crystal & space group & theory & result \\
\hline
Pb3Cd3Sb2WO14 & P321 & CHGNet 0.3.0 (machine-learned potential) & volume of the unit cell 397.9 Å³; number of atoms in the cell 23; volume per atom 17.30 Å³ \\
beta-Mg17Al12 & - & r2SCAN & volume of the unit cell 1139 Å³; number of formula units Z 2 \\